Calculated properties

BaZn2In2 (P4/nmm); r2SCAN meta-GGA; colour CIELAB (L*) 78; colour CIELAB (a*) 3; colour CIELAB (b*) -2; colour CIELAB (C*) 4
Ba2Pt4InSn3 (P-4m2); r2SCAN meta-GGA; colour CIELAB (L*) 83; colour CIELAB (a*) -5; colour CIELAB (b*) 18; colour CIELAB (C*) 18
Ti3Co4Ga (R-3m); r2SCAN meta-GGA; colour CIELAB (L*) 79; colour CIELAB (a*) 0.00; colour CIELAB (b*) 0.00; colour CIELAB (C*) 0.00
Ca4Zn3Al (R-3m); r2SCAN meta-GGA; colour CIELAB (L*) 78; colour CIELAB (a*) -4; colour CIELAB (b*) -6; colour CIELAB (C*) 7